Computed values

compound & symmetry & case & functional & remark & result \\
\hline
Ba₂H₂BrI & P4mm, No. 99 & - & HSEsol & - & calculated bandgap 3.6 eV \\
C13H13NO5 & Pc & - & r2SCAN+rVV10 shifted to the HSE06 gap & - & principal index of refraction at λ = 589 nm with vibration direction 3° from c 1.58; refractive index n along [010] at λ = 589 nm 1.90; n (λ = 589 nm, E nearly ⊥ bc) 1.98 \\
HfTa₂CN₂ & Immm, No. 71 & - & PET-OMat-S (machine-learned potential) & - & softest optical mode frequency at q = 0 (negative if unstable) 95.66 cm^-1 \\
Ag₂BeSiSe₄ & I-4, No. 82 & point defect Hᵢ & r2SCAN with HSE06 band edges & - & trap level Et − Ev (+1/-1) 1.28 eV; trap depth Ec − Et (+1/-1) 1.16 eV \\
intermetallic Fe₃Ni₂Rh & Cmmm, No. 65 & - & r2SCAN + spin-orbit coupling & - & spin contribution to the magnetization 1.80 T \\
NbMo₃S₄Se₄ & Pmm2, No. 25 & point defect Cl_S (next to 3 Mo), 1-in-16 replacement & r2SCAN+D3(BJ) & - & density of electronic states g(E) within roughly 0.4 eV on either side of the Fermi level 0.262 states/eV per atom \\
GaVO₄ (gallium vanadium oxide) & I-4, No. 82 & - & TASK & doubtful & harmonic mean of the directional hole effective masses 4.812 m0 \\
stage-1 RbC₈ & - & - & r2SCAN + spin-orbit coupling & The undoped crystal's own electrons and holes change the coefficient by 10 μV/K or more up to 10²¹ per cm³ at 300 K, up to 10²¹ at 600 K and up to 10²¹ at 900 K, and the second set's often at heavier doping and lower temperature too. Those values, of which some even have their sign reversed, hang on the overlap, and on giving electrons and holes the same relaxation time. r2SCAN can close a real gap. HSE06 gives these bands no gap & intrinsic S at 600 K -14 uV/K; intrinsic S at 900 K -20 uV/K \\
La₂O (lanthanum oxide) & P4/mmm, No. 123 & - & r2SCAN meta-GGA & - & average phonon frequency of the La atoms 86 cm^-1; average phonon frequency of the O atoms 267 cm^-1 \\
diyttrium carbide (0001) [R-3m]/pentatitanium trisilicide (0001) [P6₃/mcm] junction & - & - & r2SCAN+rVV10 & - & separation work 2.54 J m-2; minimum interfacial distance 2.91 Å; V_CPD -0.543 eV \\
lautite (CuAsS) & - & - & r2SCAN meta-GGA & - & average QTAIM charge of Cu 0.48 e; average QTAIM charge of As 0.24 e; average QTAIM charge of S -0.73 e \\
Ni₇Ge₄ (nickel germanide) & Imm2, No. 44 & (103)-oriented surface, without spin polarization & r2SCAN meta-GGA & - & surface energy 1.4 J m-2 \\
Mg₂GeS₄ & Pnma, No. 62 & - & HSE06 hybrid DFT & - & calculated Eg^dir 3.61 eV; calculated band gap including spin-orbit coupling 3.49 eV \\
intermetallic Ti₃Cu₂ & I4/mmm, No. 139 & - & r2SCAN+rVV10 & - & net spin moment 0.0 Bohr magnetons per atom \\
(010)-oriented BeAl₃As₃S surface & Pmn2₁, No. 31 & - & r2SCAN meta-GGA & - & surface energy 0.5 J m-2 \\
molybdenite (MoS₂) & P6₃/mmc, No. 194 & point defect Ni_Mo, in the growth environment that most promotes this defect & r2SCAN+rVV10 with HSE06 band edges & - & defect formation enthalpy with the Fermi energy at midgap 2.99 eV \\